Simulation summary

Crystal, Symmetry, Theory, Result
Hf2GaN, P63/mmc, DFT-PBEsol, unit cell volume (Z = 2) 121.0 Å³
YTlSeTe, P-6m2, PET-OMAD-S (machine-learned potential), unit cell volume 242.2 Å³; number of atoms in the cell 8; volume per atom 30.27 Å³